{"formula": "V5Cr", "sg": "Cmmm", "xc": "r2SCAN", "V/N [Å³ per atom]": 12.9}
{"formula": "AgNiTe", "sg": "F-43m, no. 216", "xc": "r2SCAN", "unscreened Drude plasma frequency ħω_p [eV]": 5.01, "energy of the lowest-lying plasmon [eV]": 14.59, "total solar absorptance of an opaque surface [%]": 50, "daylight transmittance of a 10 nm film [%]": 41, "average interband dielectric loss factor ε″ over the 800–2500 nm band": 12}
{"formula": "YRh2In", "sg": "Fm-3m, no. 225", "xc": "r2SCAN", "unscreened Drude plasma frequency ħω_p [eV]": 3.04, "energy of the lowest-lying plasmon [eV]": 12.64, "total solar absorptance of an opaque surface [%]": 43, "daylight transmittance of a 10 nm film [%]": 29, "average interband dielectric loss factor ε″ over the 800–2500 nm band": 43}
{"formula": "K4HfTi3Te8", "sg": "R-3m", "case": "double counting: fixed, bands: pbesol, kelvin: 600", "xc": "PBEsol+DMFT at 600 K with a fixed double counting", "percentage of magnetic-ion-derived states at the poorer edge of the DMFT gap Eg, reported as 0 if Eg is zero or set by a wide band [%]": 0.00}
{"formula": "wurtsalt ZnZrN2", "case": "missing nitrogen atom, Wyckoff position 1c at (2/3, 1/3, 0.19)", "xc": "DD-RSH-CAM", "remark": "further charges may be stable", "transition level ε(0/-1) measured from the VBM [eV]": 2.94, "transition level ε(0/-1) measured down from the CBM [eV]": 0.45, "transition level ε(-1/-2) measured from the VBM [eV]": 3.19, "transition level ε(-1/-2) measured down from the CBM [eV]": 0.20, "transition level ε(-2/-3) measured from the VBM [eV]": 3.20, "transition level ε(-2/-3) measured down from the CBM [eV]": 0.19}
{"formula": "Ca3PdSb2", "sg": "Pnma, no. 62", "xc": "r2SCAN+rVV10", "number of electrons in occupied 4d states per Pd atom": 9.6, "VBM-referenced center of mass of the occupied Pd 4d partial DOS [eV]": -2.97, "number of electrons in occupied 5s states per Sb atom": 1.7, "VBM-referenced center of mass of the occupied Sb 5s partial DOS [eV]": -9.27, "number of electrons in occupied 5p states per Sb atom": 4.7, "VBM-referenced center of mass of the occupied Sb 5p partial DOS [eV]": -2.28}
{"formula": "HfIrGa", "sg": "P-62m, no. 189", "xc": "r2SCAN", "shear modulus [GPa]": 81.9, "Young modulus [GPa]": 215, "Poisson's ratio": 0.31, "D_calc [g cm⁻³]": 14.6, "bulk modulus (K) [GPa]": 181, "elastic anisotropy (universal index)": 0.56}
{"formula": "C4H3ClO4", "sg": "P2_1/c, no. 14", "xc": "r2SCAN+rVV10 shifted to the HSE06 gap", "absorption threshold for vertical transitions at α = 1 μm⁻¹ [eV]": 4.92, "theoretical energy difference ΔE (absorption onset minus band gap) [eV]": 0.10, "absorption threshold for vertical transitions at α = 10 μm⁻¹ [eV]": 4.92, "direct-transition absorption coefficient α(589 nm) [per μm]": 0.00, "ideal solar cell efficiency for a 0.5 μm thick absorber with direct absorption only [%]": 0.0}